First-principles data

formula  symmetry  system  theory  remark  result
α-Sn  -  -2% uniaxial strain along [111]  GFN1-xTB (tight binding)  -  minimum optical phonon frequency ω_min at the Γ point (imaginary modes negative) 215.8 cm-1
δ′-NbN  -  +2% biaxial strain in the (0001) plane, other dimensions held  DFT-PBE  -  minimum optical phonon frequency ω_min at the Γ point (imaginary modes negative) 146.8 cm-1
trigonal HfWC  P3m1  -  DFT-PBEsol  -  minimum optical phonon frequency ω_min at the Γ point (imaginary modes negative) 119.0 cm-1
hexagonal Sc2Si  P63/mmc  on the lattice of Sc2Al  DFT-PBEsol  -  minimum optical phonon frequency ω_min at the Γ point (imaginary modes negative) 129.6 cm-1
hexagonal CdS  P63mc  on the lattice of CdSe  Stillinger-Weber (force field)  -  minimum optical phonon frequency ω_min at the Γ point (imaginary modes negative) 90.84 cm-1
hcp Ag  P63/mmc  -  DFT-r2SCAN  -  minimum optical phonon frequency ω_min at the Γ point (imaginary modes negative) 68.14 cm-1
antiperovskite Ti3InC  -  -  DFT-r2SCAN  -  minimum optical phonon frequency ω_min at the Γ point (imaginary modes negative) 171.3 cm-1; EPC constant λ 0.290; mean free path of electrons at 300 K 3.901 nm
tetragonal Ti2PtAl  I4/mmm  -  EAM (force field)  doubtful: it relaxed to a cell whose proportions differ from the given one's by over 8%  minimum optical phonon frequency ω_min at the Γ point (imaginary modes negative) 125.2 cm-1
hexagonal ZrFeP  P-62m  -  SevenNet-l3i5 (machine-learned potential)  -  minimum optical phonon frequency ω_min at the Γ point (imaginary modes negative) 126.1 cm-1
zinc-blende AlAs  F-43m  -1.6% uniaxial strain along [001]  GFN1-xTB (tight binding)  -  minimum optical phonon frequency ω_min at the Γ point (imaginary modes negative) 338.4 cm-1
hcp Y  P63/mmc  -  MEAM (force field)  -  minimum optical phonon frequency ω_min at the Γ point (imaginary modes negative) 97.86 cm-1
orthorhombic AgCuS  Cmcm  -  DFT-PBEsol  -  minimum optical phonon frequency ω_min at the Γ point (imaginary modes negative) 33.02 cm-1
AlBPSb  P3m1  at 6 GPa  DFT-PBEsol  -  minimum optical phonon frequency ω_min at the Γ point (imaginary modes negative) 72.43 cm-1; lattice thermal conductivity (κxx + κyy + κzz)/3 at 300 K 76.81 W/(m·K); lattice contribution to the thermal conductivity normal to the c axis at 300 K 89.88 W/(m·K); κph ∥ c at 300 K 50.68 W/(m·K); direction-averaged lattice contribution to the thermal conductivity at 300 K with every element isotopically pure 79.56 W/(m·K)
tetragonal GaAlN2  P4/mmm  -1% uniaxial strain along [001]  DFT (LDA)  -  minimum optical phonon frequency ω_min at the Γ point (imaginary modes negative) 237.4 cm-1
hexagonal Ga2CS  P63/mmc  -  PET-OMat-S (machine-learned potential)  -  minimum optical phonon frequency ω_min at the Γ point (imaginary modes negative) -25.04 cm-1
tetragonal Sc2Fe  I4/mcm  -  DFT-PBEsol  -  minimum optical phonon frequency ω_min at the Γ point (imaginary modes negative) -44.03 cm-1
hexagonal TiWCo6  P-6m2  -  SevenNet-l3i5 (machine-learned potential)  -  minimum optical phonon frequency ω_min at the Γ point (imaginary modes negative) 87.21 cm-1
trigonal Nb2MoCN2  P3m1  -  DFT-PBEsol  -  minimum optical phonon frequency ω_min at the Γ point (imaginary modes negative) 175.1 cm-1; basal-plane ρe-ph at 300 K 24.13 uOhm cm; 300 K lattice-scattering resistivity along c 68.14 uOhm cm; EPC constant λ 0.178; mean free path of electrons at 300 K 10.22 nm
trigonal InAuAgSb  P3m1  -  DFT-r2SCAN  -  minimum optical phonon frequency ω_min at the Γ point (imaginary modes negative) 65.23 cm-1
osbornite (TiN)  -  +2.4% uniaxial strain along [111], other dimensions held  PET-OMAD-S (machine-learned potential)  -  minimum optical phonon frequency ω_min at the Γ point (imaginary modes negative) 500.1 cm-1
trigonal AgCuSn2  P3m1  -  SevenNet-0 (machine-learned potential)  -  minimum optical phonon frequency ω_min at the Γ point (imaginary modes negative) 26.61 cm-1
CoNiAl2  P4/mmm  at 3 GPa  DFT-PBEsol  -  minimum optical phonon frequency ω_min at the Γ point (imaginary modes negative) 192.9 cm-1
hexagonal TiAgGa2  P-6m2  -  DFT-r2SCAN  -  minimum optical phonon frequency ω_min at the Γ point (imaginary modes negative) 77.69 cm-1; basal-plane ρe-ph at 300 K 27.84 uOhm cm; 300 K lattice-scattering resistivity along c 74.81 uOhm cm; EPC constant λ 0.558
rhombohedral MgCaO2  R-3m  -  LDA+U  -  minimum optical phonon frequency ω_min at the Γ point (imaginary modes negative) 220.5 cm-1